Computed values

InGa₇N₈ (Cm)
functional: r2SCAN+rVV10
cell volume V: 377.0 Å³
number of formula units Z: 2

Ge₇Si (C2/m)
functional: MACE-MPA-0 (machine-learned potential)
cell volume V: 733.2 Å³
number of formula units Z: 4

Pd₃Pt₃Cu₂ (Immm)
functional: PET-OMat-S (machine-learned potential)
cell volume V (Z = 2): 232.7 Å³
volume per atom: 14.54 Å³

Hf₃VC₄ (Pm-3m)
functional: HSE03
cell volume V: 93.04 Å³
number of atoms in the cell: 8

KTiW₃Si₈N₁₆ (Amm2)
functional: r2SCAN
cell volume V: 703.5 Å³
number of formula units Z: 2
volume per atom: 12.13 Å³

BaPdAg (P2₁3)
functional: PBE
cell volume V: 360.8 Å³
number of formula units Z: 4

Pt₂CdGa (P4/mmm)
functional: mBEEF
cell volume V (4 atoms): 62.22 Å³

MnFePtNi (Pmm2)
functional: PBE
remark: doubtful
cell volume V: 52.78 Å³
number of atoms in the cell: 4
volume per atom: 13.20 Å³

Hf₄N₄AtBr₃ (Fmm2)
functional: rVV10
cell volume V (Z = 4): 1091 Å³

CsCl-type SiRu (Pm-3m)
functional: PBE
cell volume V (2 atoms): 25.28 Å³

MnGa₂O₄ (I-4)
functional: HSE06
cell volume V: 191.3 Å³
number of formula units Z: 2
volume per atom: 13.66 Å³

SrS₃ (Pmma)
functional: r2SCAN
cell volume V (Z = 2): 191.7 Å³

NbTi₃P₂ (I4mm)
functional: PET-OMat-S (machine-learned potential)
cell volume V (Z = 2): 179.5 Å³

CaCuO₂ (P2₁/m)
functional: r2SCAN
cell volume V (Z = 2): 99.55 Å³
volume per atom: 12.44 Å³

MgFe2O4 (Imma)
functional: PBE0
cell volume V: 292.0 Å³
number of atoms in the cell: 28
volume per atom: 10.43 Å³

Ta₄Co₃ (P6/mmm)
functional: r2SCAN
cell volume V: 102.1 Å³
number of formula units Z: 1